Computed values

compound  space group  system  theory  remark  result
GaSbO3  R-3  -  r2SCAN+rVV10 shifted to the HSE06 gap  -  refractive index at 589 nm (across c) 2.08; refractive index at 589 nm (along c) 1.95
W(110) contact to monolayer SnSe  -  -  r2SCAN+rVV10  the sheet didn't stay whole  unrelaxed work of separation 3.581 J/m²; work function of the contact 4.970 eV; change of vacuum level on adding the sheet 0.209 eV
SrCa2Pd3Pt6  R-3m  -  r²SCAN  -  states at the Fermi level 0.58 per eV per atom
cubic PrN(100)/cubic LiCl(100) junction, lattice match 2  -  -  r2SCAN+rVV10  -  work of separation 0.379 J/m²; shortest distance across 2.12 Å; interface dipole -0.310 eV
SnSi5  P2/c  -  GGA-PBEsol  -  elastic Debye temperature 470.4 K
WTe2 (tungsten ditelluride)  P-6m2  at 600 K  r2SCAN+rVV10  -  frequency below which heat is carried in 100 nm grains (50%) 53 cm-1; frequency below which heat is carried in 100 nm grains (90%) 90 cm-1
PbPaCl6  P-31c  -  r2SCAN+rVV10  -  nearest neighbours (Pa–Cl) 2.65 Å; nearest neighbours (Pb–Cl) 2.88 Å
orthorhombic chromium vanadate  -  at 600 K  r2SCAN+U  -  lattice thermal conductivity (a) 13 W/(m K); lattice thermal conductivity (b) 12 W/(m K); lattice thermal conductivity (c) 13 W/(m K)